Formula, Symmetry, Case, Method, Maximum first-shell bond length around tin [Å], Average transverse strain [%]
Ti3Sn, "Pmmn, #59", "ε_[001] = +2%, uniaxial", r2SCAN meta-GGA, 3.120, -0.500